Calculated properties

r2SCAN+rVV10 gives MoZrSeTe3 [#156] a unit cell volume of 324.3 Å³ and a number of atoms in the cell of 12. GGA-PBEsol predicts that BaNiSn2 [R-3m] has a unit cell volume (hexagonal axes) of 314.3 Å³ and a number of atoms in the cell of 12. r2SCAN+rVV10 gives ZnBeI4 [#62] a unit cell volume of 824.4 Å³ and a number of atoms in the cell of 24. r2SCAN+D3(BJ) predicts that VTeI [P21/m] has a unit cell volume of 173.8 Å³, a number of formula units Z of 2 and a volume per atom of 28.97 Å³. MACE-MPA-0 (machine-learned potential) gives Ni3CuSi2 [P6/mmm] a unit cell volume (Z = 1) of 78.93 Å³. r2SCAN meta-GGA predicts that NbP [P-6m2] has a unit cell volume (2 atoms) of 32.04 Å³ and a volume per atom of 16.02 Å³. r2SCAN+U predicts that LiMn3(PO4)3 [C2/c] has a unit cell volume (76 atoms) of 862.6 Å³. HSE06 hybrid DFT gives MgHgSn2P4 [#82] a unit cell volume of 401.9 Å³ and a number of formula units Z of 2.